Simulation summary

orthorhombic Ba2Ge2Te5 (space group Pna21), (100) surface, top layer Te, then Ge and Te by r2SCAN+rVV10 -> surface formation energy 0.58 J/m²
Cd2Si2Sb3P (space group C2), (30-1) surface by r2SCAN meta-GGA -> surface formation energy 0.56 J/m²
cubic perovskite SrCoO3 (space group Pm-3m), (211) surface by r2SCAN meta-GGA -> surface formation energy 0.88 J/m²
tetragonal CaGeBi2 (space group I-42d), (110) surface by r2SCAN+rVV10 -> surface formation energy 0.33 J/m²
rhombohedral Ba2MgAu6Al (space group R-3m), (10-10) surface, d_slab = 7.9 Å by PET-OMat-S (machine-learned potential) -> surface formation energy 0.57 J/m²
hexagonal TiFeSi (space group P-62m), (120) surface by r2SCAN meta-GGA -> surface formation energy 2.47 J/m²
tetragonal YRu4Sn6 (space group I-42m), (001) surface, d_slab = 14.7 Å by BEEF-vdW (remark: doubtful: it includes the strain energy of another functional's geometry) -> surface formation energy 1.36 J/m²
tetragonal Sc3AuO (space group I4/mcm), (101) surface by r2SCAN+rVV10 -> surface formation energy 1.91 J/m²
tetragonal ordered HgSn0.5Si0.5As2 (space group I-4), (211) surface by r2SCAN+rVV10 -> surface formation energy 0.63 J/m²
monoclinic Ba2P7Cl (space group P21/m), (001) surface, top layer P, then P and Ba by r2SCAN+rVV10 -> surface formation energy 0.37 J/m²
monoclinic La2Hf2O7 (space group P21), (001) surface by r2SCAN meta-GGA -> surface formation energy 0.79 J/m²
tetragonal Mg4NiIn (space group P4/mmm), (001) surface, spin-unpolarized by r2SCAN meta-GGA -> surface formation energy 0.64 J/m²